Task: estimate the DFT (r2SCAN) result for K2CoO2 (space group #14).
Answer: volume of the conventional unit cell 375.6 Å³ and number of formula units Z 4

Q: What does BLYP give for Sn2Te (space group #194)?
A: The conventional cell volume is 204.8 Å³ and the number of formula units Z is 2.

Task: estimate the DFT (r2SCAN) result for Sr2PO3F3 (space group #9).
Answer: cell volume 501.8 Å³ and number of atoms in the cell 36

Task: estimate the DFT (PBEsol) result for alpha-gallium oxide (space group #167).
Answer: conventional cell volume (hexagonal axes, Z = 6) 292.1 Å³

Task: estimate the vdW-DF-cx result for antifluorite lithium telluride (space group #225).
Answer: volume of the unit cell 283.7 Å³ and number of atoms in the cell 12

Task: estimate the DFT (r2SCAN) result for NbTaCSi (space group #160).
Answer: volume of the unit cell (hexagonal axes) 169.5 Å³ and number of atoms in the cell 12

Task: estimate the SevenNet-l3i5 (machine-learned potential) result for HfTa3O8 (space group #12).
Answer: conventional cell volume 293.4 Å³ and number of formula units Z 2

Q: What does DFT (LDA) give for Ba2NiSbO6 (space group #225)?
A: The unit cell volume (Z = 4) is 493.8 Å³.